{"formula": "InPaI6", "sg": "C2/m", "xc": "r²SCAN+rVV10 shifted to the HSE06 gap", "refractive index at 589 nm (along b)": 2.39, "refractive index at 589 nm (at 12° from c)": 2.88, "refractive index at 589 nm (at 28° from a)": 3.12}
{"formula": "C10H11NO4", "sg": "P-1", "xc": "r²SCAN+rVV10 shifted to the HSE06 gap", "refractive index at 589 nm (at 29° from b)": 1.52, "refractive index at 589 nm (at 33° from a)": 1.84, "refractive index at 589 nm (at 40° from c)": 2.07}
{"formula": "Ce2HTe2F", "sg": "P-6m2", "xc": "r²SCAN shifted to the HSE06 gap", "refractive index at 589 nm (across c)": 2.72, "refractive index at 589 nm (along c)": 2.89}
{"formula": "TiV2Se4", "sg": "Fdd2", "xc": "r²SCAN shifted to the HSE06 gap", "refractive index at 589 nm (along a)": 3.79, "refractive index at 589 nm (along b)": 3.34, "refractive index at 589 nm (along c)": 3.22}